Hf2VS4Se2 (C2/m), two-dimensional crystal, 2 monolayers
functional: HSEsol
largest spin moment on one atom: 1.132 μB

WIr5Al4 (P4/mmm)
functional: r2SCAN
computed band gap with spin-orbit coupling: 0.00 eV

CsSmCdTe3 (Cmcm)
functional: HSE06+D3
remark: 4f levels left out
computed band gap: 2.0 eV

Ni3Zn2Sn2 (R3m)
functional: r2SCAN
reflectance (450 nm): 40 %
reflectance (550 nm): 45 %
reflectance (633 nm): 47 %
reflectance (650 nm): 49 %

TaCo5 (Cmmm)
functional: r2SCAN
remark: metallic, and in good metals electrons carry most of the heat
bulk over shear modulus: 2.20
longitudinal sound speed: 5.70 km/s
transverse sound speed: 3.03 km/s
mean sound speed: 3.39 km/s
Debye temperature: 445 K
minimum lattice thermal conductivity: 1.3 W/(m K)

Ba4Ag3Ge20 (Pm-3n)
functional: B3LYP
remark: perhaps far from converged in the k-mesh
Debye temperature: 199 K
experimental value: Debye temperature 240 K (type-I clathrate, diffraction, single-crystal XRD ADPs)

Ti2Ag (I4/mmm)
functional: HSE06
remark: without LO-TO splitting
highest zone-center phonon: 310 cm⁻¹

WCr2PtC (P4/mmm)
functional: r2SCAN
formation energy: -0.1 eV per atom

V5Sb4 (I4/m)
functional: r2SCAN
formation energy: -0.2 eV per atom

LaTiIr2Zn (I-4m2)
functional: r2SCAN
field gradient Vzz (La): 8.35 ×10²¹ V/m²
field gradient's asymmetry (La): 0.00
quadrupole coupling size (La): 41.6 MHz
highest NQR line (La): 8.92 MHz
field gradient Vzz (Ti): 0.75 ×10²¹ V/m²
field gradient's asymmetry (Ti): 0.00

TaMoSi2C4 (P3m1), pressure: 4 GPa
functional: r2SCAN+SOC
computed band gap: 0.0 eV

Cs3KRu2O8 (P-3m1)
functional: r2SCAN
largest spin moment within a sphere: 0.78 μB

Ni3Rh2 (R-3m)
functional: r2SCAN
mean interband ε2 from 800 to 2500 nm: 61

VMoSe3Te (P3m1)
functional: HSE06
largest spin moment on one atom: 1.314 μB

Cd4Al6O12Te (I-43m), evaluated at temperature T = 300 K
functional: r2SCAN
lattice thermal conductivity: 5.9 W/(m K)
isotopically pure lattice thermal conductivity: 6.6 W/(m K)
lattice thermal conductivity in 100 nm grains: 3.0 W/(m K)
lattice thermal diffusivity: 3.1 mm²/s
isochoric heat capacity: 1.89 MJ/(m³ K)
heat capacity weighted anharmonic linewidth percent of frequency: 1.3

Cs2(AsF6)Cl (R-3m)
functional: r2SCAN
electrons per atom (filled shells, Cl 3p): 5.8
band centre from the valence band top (filled shells, Cl 3p): -0.13 eV
electrons per atom (filled shells, F 2p): 5.6
band centre from the valence band top (filled shells, F 2p): -4.43 eV

Hf2ZrCu9 (R-3m)
functional: r2SCAN
quadrupole coupling size (Zr): 7.34 MHz
highest NQR line (Zr): 2.20 MHz

cubic spinel CdIn2O4, -1.2% (111) biaxial strain
functional: HSE06
remark: without LO-TO splitting
highest zone-center phonon: 623 cm⁻¹

ordered HfSe1.8Te0.2 (P3m1), (0001)-plane biaxial strain: +2%, cell clamped out of plane
functional: r2SCAN+D3(BJ)
mean distance to the nearest neighbour: 2.693 Å
shortest distance from Hf to its first shell of neighbours: 2.657 Å
longest distance from Hf to its first shell of neighbours: 2.879 Å

CrO(PO4) (Cc)
functional: HSE06
computed least direct gap: 3.25 eV

nickeline (NiAs), +1.5% (10-10) biaxial strain
functional: revTPSS
density of states within about 0.2 eV of the Fermi level: 0.534 states/eV per atom
mean Fermi velocity: 5.753 10⁵ m/s
energy relative to the unstrained cell: 3.346 meV/atom
mean in-plane stress, positive in tension: 2.532 GPa

MnCo3Si4 (R3)
functional: r2SCAN
volume: 11 Å³ per atom

HfZr2Ru2Pd2 (I4/mmm)
functional: r2SCAN
magnetic moment: 0.0 μB per atom

PtSnS4 (P2/m)
functional: r2SCAN with spin–orbit coupling
remark: The undoped crystal's own electrons and holes change the coefficient by 10 μV/K or more up to 10¹⁸ per cm³ at 900 K, and the second set's often at heavier doping and lower temperature too. Those values hang on the gap, and on giving electrons and holes the same relaxation time. r2SCAN usually makes a gap too narrow. HSE06 gives these bands a gap of 1.82 eV
undoped carriers of each sign (600 K): 9.3e+14 per cm³
undoped carriers of each sign (900 K): 1.2e+17 per cm³